Calculations on Au3Rb2CsSb2 (R-3m) with HSE06 yield a conventional cell volume (hexagonal axes, 24 atoms) of 849.1 Å³ and a volume per atom of 35.38 Å³. With PBE, we obtain for Ba2Sr2Cu13 (P6/mmm) a unit cell volume (17 atoms) of 398.0 Å³. With PBEsol, we obtain for C-type Gd2O3 a unit-cell volume (80 atoms) of 1234 Å³. With MS-B86bl, we obtain for Mo2CrTa3 (P4/mmm) a volume of the conventional unit cell of 95.14 Å³ and a number of formula units Z of 1. Calculations on LuPdIn (P-62m) with r²SCAN yield a unit cell volume of 186.5 Å³, a number of formula units Z of 3 and a volume per atom of 20.72 Å³. Calculations on Ru2ZnBa3O9 (P-3m1) with r²SCAN yield a cell volume (15 atoms) of 196.2 Å³. With r²SCAN, we obtain for AlGa7N4P4 (P3m1) a conventional cell volume of 249.8 Å³, a number of formula units Z of 1 and a volume per atom of 15.61 Å³. Calculations on AgDyTe2 (P-421m) with r2SCAN+rVV10 yield a unit cell volume (Z = 2) of 232.2 Å³.